r2SCAN gives ThZn₂ in P6/mmm a mass per unit volume of 9.37 g/cm3, a formation energy with respect to competing phases of 22 meV atom⁻¹, a cohesive energy (E_coh) of 3.26 eV per atom and a DOS at the Fermi level of 1.08 per eV per atom.
PBE+U predicts that PbFe₂F₆ in Fddd has a mass per unit volume of 5.04 g/cm3.
r2SCAN gives Tl₃Ge₂F₁₁ in Immm a mass per unit volume of 5.16 g/cm3, a formation energy with respect to competing phases of 19 meV atom⁻¹ and a cohesive energy (E_coh) of 3.94 eV per atom.
r2SCAN gives LiCN in P6₃mc a mass per unit volume of 1.28 g/cm3, a formation energy with respect to competing phases of 322 meV atom⁻¹ and a cohesive energy (E_coh) of 4.98 eV per atom. When LiCN (orthorhombic, Pnma) is measured, the density is 1.0755 g/cm³.
r2SCAN gives LaNi₂ in I4₁/amd a mass per unit volume of 7.46 g/cm3, a cohesive energy (E_coh) of 4.67 eV per atom and a DOS at the Fermi level of 0.823 per eV per atom.
r2SCAN predicts that ScIrGa in Pnma has a mass per unit volume of 10.02 g/cm3, a cohesive energy (E_coh) of 5.60 eV per atom and a DOS at the Fermi level of 0.50 per eV per atom.
r2SCAN predicts that Mg₆RuO₈ in Fm3̄m has a mass per unit volume of 4.13 g/cm3, a formation energy with respect to competing phases of 38 meV atom⁻¹ and a cohesive energy (E_coh) of 5.20 eV per atom.
r2SCAN predicts that CoGe in Pnma (non-spin-polarized) has a mass per unit volume of 8.52 g/cm3, a cohesive energy (E_coh) of 4.35 eV per atom and a DOS at the Fermi level of 0.73 per eV per atom. When CoGe (Ni3Sn4 type, C2/m) is measured, the density is 8.24 g/cm³ (pycnometric).
r2SCAN gives PtHg in P4/mmm a mass per unit volume of 18.67 g/cm3, a formation energy with respect to competing phases of 84 meV atom⁻¹, a cohesive energy (E_coh) of 3.08 eV per atom and a DOS at the Fermi level of 0.24 per eV per atom.
r2SCAN predicts that MgB in P6₃/mmc has a mass per unit volume of 2.31 g/cm3, a formation energy with respect to competing phases of 11 meV atom⁻¹, a cohesive energy (E_coh) of 4.08 eV per atom and a DOS at the Fermi level of 0.23 per eV per atom.
PBE predicts that TiIr in Cmcm has a mass per unit volume of 12.79 g/cm3, a cohesive energy (E_coh) of 7.09 eV per atom and a DOS at the Fermi level of 0.67 per eV per atom.
r2SCAN predicts that MgWNi₆ in P4/mmm has a mass per unit volume of 10.01 g/cm3, a cohesive energy (E_coh) of 4.79 eV per atom and a DOS at the Fermi level of 0.171 per eV per atom.
r2SCAN predicts that ordered SmMg₁.₅Hg₀.₅ in R3̄m has a mass per unit volume of 6.34 g/cm3, a formation energy with respect to competing phases of 41 meV atom⁻¹ and a DOS at the Fermi level of 0.82 per eV per atom.
PBE gives RhPtIn in Pnma a mass per unit volume of 13.79 g/cm3, a formation energy with respect to competing phases of 48 meV atom⁻¹, a cohesive energy (E_coh) of 4.83 eV per atom and a DOS at the Fermi level of 0.68 per eV per atom.
r2SCAN+U predicts that Rb₂NiPdF₆ in P4/mmm has a mass per unit volume of 5.08 g/cm3.
r2SCAN predicts that rutile-type ZrO₂ in P4₂/mnm has a mass per unit volume of 5.30 g/cm3 and a cohesive energy (E_coh) of 7.47 eV per atom. Measurements on ZrO2 (phase not stated) find a density of 6.1 g/cm³ (ceramic, approximate value) and a cohesive energy of 7.573 eV per atom (heats of formation).
PBE gives La₂Mg₂Ir₃Si₃ in P4̄m2 a mass per unit volume of 8.00 g/cm3, a formation energy with respect to competing phases of 261 meV atom⁻¹, a cohesive energy (E_coh) of 5.27 eV per atom and a DOS at the Fermi level of 0.67 per eV per atom.
r2SCAN+rVV10 predicts that SeI₂ in P4/mmm has a mass per unit volume of 5.37 g/cm3, a cohesive energy (E_coh) of 1.70 eV per atom and a DOS at the Fermi level of 0.51 per eV per atom.
r2SCAN gives Tl₂TeCl₆ in Fm3̄m a mass per unit volume of 4.76 g/cm3, a formation energy with respect to competing phases of -42 meV atom⁻¹ and a cohesive energy (E_coh) of 2.55 eV per atom.
r2SCAN predicts that Cs₂GaReO₆ in P1̄ has a mass per unit volume of 4.77 g/cm3 and a formation energy with respect to competing phases of 56 meV atom⁻¹.
r2SCAN gives RbAlO₂ in P2/m a mass per unit volume of 3.69 g/cm3 and a formation energy with respect to competing phases of 61 meV atom⁻¹.
r2SCAN+rVV10 predicts that KLaTe₂ in R3̄m has a mass per unit volume of 4.68 g/cm3, a formation energy with respect to competing phases of -92 meV atom⁻¹ and a cohesive energy (E_coh) of 4.27 eV per atom.
r2SCAN predicts that Ba₃Mn₂O₈ in R3̄m has a mass per unit volume of 5.34 g/cm3, a formation energy with respect to competing phases of -64 meV atom⁻¹ and a cohesive energy (E_coh) of 5.28 eV per atom. Measurements on it find a density of 5.25 g/cm³.
r2SCAN+rVV10 predicts that CdInBr₃ in Cmcm has a mass per unit volume of 5.24 g/cm3, a formation energy with respect to competing phases of 8 meV atom⁻¹ and a cohesive energy (E_coh) of 2.60 eV per atom.
r2SCAN gives KBe₂(BO₃)F₂ in R32 a mass per unit volume of 2.44 g/cm3, a formation energy with respect to competing phases of -26 meV atom⁻¹ and a cohesive energy (E_coh) of 5.81 eV per atom. As measured, it has a density of 2.4 g/cm³ (single crystal).
r2SCAN predicts that Gd₃Rh₂B₂N₃ in I4/mmm has a mass per unit volume of 9.12 g/cm3, a formation energy with respect to competing phases of 11 meV atom⁻¹, a cohesive energy (E_coh) of 6.32 eV per atom and a DOS at the Fermi level of 0.29 per eV per atom.
PBE predicts that Ba(OH)₂·H₂O in Pmc2₁ has a mass per unit volume of 3.19 g/cm3, a formation energy with respect to competing phases of 57 meV atom⁻¹ and a cohesive energy (E_coh) of 4.01 eV per atom. In experiments on Ba(OH)2(H2O) (phase not stated), the density is 3.743 g/cm³ (powder, relative density).
r2SCAN+rVV10 gives Gd4Te7 in P-4m2 a mass per unit volume of 7.51 g/cm3, a formation energy with respect to competing phases of 22 meV atom⁻¹, a cohesive energy (E_coh) of 4.64 eV per atom and a DOS at the Fermi level of 0.11 per eV per atom.
r2SCAN+U gives NaCrF3 perovskite in P-1 a mass per unit volume of 3.45 g/cm3 and a formation energy with respect to competing phases of 55 meV atom⁻¹.
r2SCAN gives TlSe-type In₀.₅Ga₀.₅Te in I4/mcm a mass per unit volume of 5.90 g/cm3, a formation energy with respect to competing phases of 103 meV atom⁻¹ and a cohesive energy (E_coh) of 2.80 eV per atom.
r2SCAN gives GeOsS in P2₁/c a mass per unit volume of 10.13 g/cm3 and a cohesive energy (E_coh) of 5.22 eV per atom.
r2SCAN gives MgCu2-type ScAl₂ a mass per unit volume of 3.05 g/cm3, a formation energy with respect to competing phases of -53 meV atom⁻¹, a cohesive energy (E_coh) of 4.27 eV per atom and a DOS at the Fermi level of 0.57 per eV per atom. In the lab, ScAl2 (Fd-3m) shows a density of 3.017 g/cm³ (X-ray density).